Computed values

HfTi2C3 [P-3m1] / r²SCAN / nearest neighbours (Ti–C) 2.19 Å / nearest neighbours (Hf–C) 2.27 Å
orthorhombic Al₄Ni₃CuRh₄ [Amm2, no. 38] / r²SCAN / formation energy -0.28 eV per atom